Calculated properties

monoclinic RbCaZnCl₅ in C2/c | r2SCAN+rVV10 | Bader volume averaged over Rb sites: 28.6 Å3 | Bader volume averaged over Ca sites: 13.1 Å3 | Bader volume averaged over Zn sites: 12.6 Å3 | Bader volume averaged over Cl sites: 35.1 Å3
cubic MgZnSi in F4̄3m | DFT (r2SCAN) | Bader volume averaged over Mg sites: 6.3 Å3 | Bader volume averaged over Zn sites: 18.6 Å3 | Bader volume averaged over Si sites: 30.8 Å3
orthorhombic CrAsS₃ in Pnma | r2SCAN+rVV10 | Bader volume averaged over Cr sites: 9.5 Å3 | Bader volume averaged over As sites: 18.5 Å3 | Bader volume averaged over S sites: 23.1 Å3
Rh5Ga4Al in P4/mmm | DFT (r2SCAN) | Bader volume averaged over Rh sites: 17.3 Å3 | Bader volume averaged over Ga sites: 10.8 Å3 | Bader volume averaged over Al sites: 5.1 Å3
tetragonal Ca₃MgS₄ in P4/mmm | DFT (r2SCAN) | Bader volume averaged over Ca sites: 12.9 Å3 | Bader volume averaged over Mg sites: 6.5 Å3 | Bader volume averaged over S sites: 32.4 Å3
Ca2MnAl2Si4BO16 in P-1 | r2SCAN+U | Bader volume averaged over Ca sites: 12.3 Å3 | Bader volume averaged over Mn sites: 10.7 Å3 | Bader volume averaged over Al sites: 3.2 Å3 | Bader volume averaged over Si sites: 2.8 Å3 | Bader volume averaged over B sites: 1.2 Å3 | Bader volume averaged over O sites: 14.5 Å3
Tb3Ir2Ge3 in Cmcm | DFT (r2SCAN) | Bader volume averaged over Tb sites: 17.0 Å3 | Bader volume averaged over Ir sites: 24.5 Å3 | Bader volume averaged over Ge sites: 20.5 Å3
Pt2Ag7Au2 in C2/m | DFT (r2SCAN) | Bader volume averaged over Pt sites: 18.9 Å3 | Bader volume averaged over Ag sites: 17.0 Å3 | Bader volume averaged over Au sites: 18.5 Å3
hexagonal Tb₂Co₇B₃ in P6/mmm | DFT (r2SCAN) | Bader volume averaged over Tb sites: 14.8 Å3 | Bader volume averaged over Co sites: 11.9 Å3 | Bader volume averaged over B sites: 8.3 Å3
monoclinic PdUCl₆ in C2/m | r2SCAN+rVV10 | Bader volume averaged over Pd sites: 17.8 Å3 | Bader volume averaged over U sites: 17.4 Å3 | Bader volume averaged over Cl sites: 28.7 Å3
tetragonal Rh₂HfGa in P4/mmm | DFT (r2SCAN) | Bader volume averaged over Rh sites: 18.1 Å3 | Bader volume averaged over Hf sites: 12.0 Å3 | Bader volume averaged over Ga sites: 13.1 Å3
trigonal LaSc₂MgPt₂ in P3̄m1 | DFT (r2SCAN) | Bader volume averaged over La sites: 23.9 Å3 | Bader volume averaged over Sc sites: 12.2 Å3 | Bader volume averaged over Mg sites: 7.2 Å3 | Bader volume averaged over Pt sites: 38.3 Å3
tetragonal K₆Co₂O₅ in P4₂/mnm | r2SCAN+U | Bader volume averaged over K sites: 21.0 Å3 | Bader volume averaged over Co sites: 17.3 Å3 | Bader volume averaged over O sites: 18.9 Å3
orthorhombic Sc₅Sb₄Te in Immm | r2SCAN+rVV10 | Bader volume averaged over Sc sites: 12.2 Å3 | Bader volume averaged over Sb sites: 38.1 Å3 | Bader volume averaged over Te sites: 37.8 Å3
monoclinic Sc₆Si₂AsSe₃ in C2/m | DFT (r2SCAN) | Bader volume averaged over Sc sites: 11.4 Å3 | Bader volume averaged over Si sites: 30.0 Å3 | Bader volume averaged over As sites: 29.8 Å3 | Bader volume averaged over Se sites: 29.8 Å3
Ti2V5W5 in P3m1 | DFT (r2SCAN) | Bader volume averaged over Ti sites: 10.1 Å3 | Bader volume averaged over V sites: 11.5 Å3 | Bader volume averaged over W sites: 20.3 Å3
tetragonal La₁₂In₃Sn in P4/mmm | DFT (r2SCAN) | Bader volume averaged over La sites: 29.8 Å3 | Bader volume averaged over In sites: 41.1 Å3 | Bader volume averaged over Sn sites: 41.8 Å3
monoclinic RbBeAs in C2/m | r2SCAN+rVV10 | Bader volume averaged over Rb sites: 28.8 Å3 | Bader volume averaged over Be sites: 3.2 Å3 | Bader volume averaged over As sites: 46.0 Å3
monoclinic K₂Tl₃NpS₆ in C2/m | r2SCAN+rVV10 | Bader volume averaged over K sites: 20.5 Å3 | Bader volume averaged over Tl sites: 31.7 Å3 | Bader volume averaged over Np sites: 16.8 Å3 | Bader volume averaged over S sites: 30.3 Å3
triclinic CsCaCo₂Cl₈ in P1̄ | r2SCAN+U+rVV10 | Bader volume averaged over Cs sites: 36.6 Å3 | Bader volume averaged over Ca sites: 13.2 Å3 | Bader volume averaged over Co sites: 12.1 Å3 | Bader volume averaged over Cl sites: 31.5 Å3
Ce2MgN2Se2 in C2/m | DFT (r2SCAN) | Bader volume averaged over Ce sites: 18.1 Å3 | Bader volume averaged over Mg sites: 5.5 Å3 | Bader volume averaged over N sites: 14.1 Å3 | Bader volume averaged over Se sites: 31.4 Å3
tetragonal Fe₄AuAl₅ in P4/mmm | DFT (r2SCAN) | Bader volume averaged over Fe sites: 18.0 Å3 | Bader volume averaged over Au sites: 23.3 Å3 | Bader volume averaged over Al sites: 6.9 Å3
tetragonal MgPd₁₅In₄ in P4/mmm | DFT (r2SCAN) | Bader volume averaged over Mg sites: 5.4 Å3 | Bader volume averaged over Pd sites: 16.9 Å3 | Bader volume averaged over In sites: 14.5 Å3
tetragonal DyAu₂Si₂ in I4/mmm | DFT (r2SCAN) | Bader volume averaged over Dy sites: 16.9 Å3 | Bader volume averaged over Au sites: 21.6 Å3 | Bader volume averaged over Si sites: 15.6 Å3
orthorhombic erbium monosilicide in Cmcm | DFT (r2SCAN) | Bader volume averaged over Er sites: 17.0 Å3 | Bader volume averaged over Si sites: 24.7 Å3
orthorhombic Ti₆MoRu₅ in Immm | DFT (r2SCAN) | Bader volume averaged over Ti sites: 9.3 Å3 | Bader volume averaged over Mo sites: 18.8 Å3 | Bader volume averaged over Ru sites: 20.0 Å3
Ba5Pt2In in Immm | DFT (r2SCAN) | Bader volume averaged over Ba sites: 33.7 Å3 | Bader volume averaged over Pt sites: 41.3 Å3 | Bader volume averaged over In sites: 63.6 Å3
tetragonal TiNiPt₆ in P4/mmm | DFT (r2SCAN) | Bader volume averaged over Ti sites: 8.6 Å3 | Bader volume averaged over Ni sites: 10.2 Å3 | Bader volume averaged over Pt sites: 16.5 Å3
tetragonal ErCo₂Ge₂ in I4/mmm | DFT (r2SCAN) | Bader volume averaged over Er sites: 15.4 Å3 | Bader volume averaged over Co sites: 13.5 Å3 | Bader volume averaged over Ge sites: 17.5 Å3
hexagonal TiCrC₂ in P6₃/mmc | DFT (r2SCAN) | Bader volume averaged over Ti sites: 7.5 Å3 | Bader volume averaged over Cr sites: 7.9 Å3 | Bader volume averaged over C sites: 10.5 Å3
monoclinic YAl₃N₄ in Cm | DFT (r2SCAN) | Bader volume averaged over Y sites: 13.2 Å3 | Bader volume averaged over Al sites: 4.2 Å3 | Bader volume averaged over N sites: 18.0 Å3
VO(SeO3) in P21/c | r2SCAN+U | Bader volume averaged over V sites: 7.5 Å3 | Bader volume averaged over Se sites: 14.2 Å3 | Bader volume averaged over O sites: 13.9 Å3